Calculated properties

AgSiTe2 (P-1, No. 2)
functional: r²SCAN+rVV10
magnetic moment per formula unit: 0.00 μB

CsLiPt (P4/nmm, No. 129)
functional: GGA-PBE
total spin moment: 0.00 μB/formula unit

Sr6Gd12Al12O41 (Cm)
functional: r²SCAN
remark: the magnetic order is undecided
magnetic moment per formula unit: 0.00 μB

Sr2TiWN4 (P4mm)
functional: r²SCAN
net moment: 0.00 μB/formula unit

HfGe4Bi5 (Pm, No. 6)
functional: r²SCAN+rVV10
net moment: 0.00 μB/formula unit

La2IrAs (I4_1/amd, No. 141)
functional: r²SCAN+rVV10
net moment per formula unit: 0.00 μB

Li2IrGe (F-43m)
functional: GGA-PBEsol
total spin moment: 0.00 μB per formula unit

Ba2RuN4 (Pnma, No. 62)
functional: r²SCAN+rVV10
magnetic moment: 0.00 μB/formula unit

Hf2WB6 (R-3m, No. 166)
functional: GGA-PBE
magnetic moment per formula unit: 0.00 μB

TiV2NbO8 (C2/m, No. 12)
functional: vdW-DF-C09
remark: another spin order may be lower
total magnetic moment: 2.97 μB/formula unit

BaNiZnCl6 (P312, No. 149)
functional: r²SCAN+rVV10
remark: another spin order may be lower
magnetic moment: 2.00 μB/formula unit

CaSeO3 (P21/c)
functional: GGA-PBE
magnetic moment: 0.00 μB/formula unit

Mn2FeSi (F-43m)
functional: r²SCAN
magnetic moment per formula unit: 2.0 μB

InAlSb2 (Pmc2_1, No. 26)
functional: r²SCAN+rVV10
total spin moment per formula unit: 0.00 μB

Fe5Al4Si (P4/mmm, No. 123)
functional: rMS-RPBEl
magnetic moment: 2.66 μB per formula unit

Fe3Co2Ni (P4/mmm, No. 123)
functional: vdW-DF
net magnetic moment: 12.29 μB per formula unit

L10 FeCo
functional: GGA-PBEsol
net moment per formula unit: 4.44 μB

UCoGe (Pnma, No. 62)
functional: BEEF-vdW
total spin moment: 1.44 μB per formula unit

LiOsF6 (R-3, No. 148)
functional: r²SCAN
net magnetic moment: 0.00 μB/formula unit

InSbBr6 (C2, No. 5)
functional: r²SCAN+rVV10
net moment: 0.00 μB/formula unit

MgTlBiH (P4/nmm, No. 129)
functional: GGA-PBEsol
net magnetic moment: 0.00 μB/formula unit

Hf3Pt (Pm-3n, No. 223)
functional: r²SCAN
total magnetic moment per formula unit: 0.00 μB

Sc10TaNb9O40 (C2)
functional: r²SCAN
magnetic moment: 0.00 μB/formula unit

MnCuNi2Al4 (P4/mmm)
functional: r²SCAN
remark: another spin order may be lower
total magnetic moment per formula unit: 2.88 μB

Cu2MnSnTe4 (I-42m, No. 121)
functional: r²SCAN+rVV10
magnetic moment: 0.00 μB per formula unit

U2PdGa3 (Cm, No. 8)
functional: r²SCAN
magnetic moment: 0.00 μB/formula unit

barium iron molybdate (P4/mmm, No. 123)
functional: HSE
remark: doubtful
net magnetic moment: 4.00 μB per formula unit

lithium astatide (F-43m, No. 216)
functional: r²SCAN+rVV10
total magnetic moment: 0.00 μB per formula unit

Ba(BH4)Br (R3m, No. 160)
functional: r²SCAN
M_tot per f.u.: 0.00 μ_B

antimony trioxide (P2_1/m, No. 11)
functional: HSE06+D3
total spin moment per formula unit: 0.00 μB

Zr3Au5 (P4/mmm, No. 123)
functional: r²SCAN
net moment: 0.34 μB/formula unit

NaFeSiF7 (Imma, No. 74)
functional: r²SCAN
total spin moment: 0.00 μB/formula unit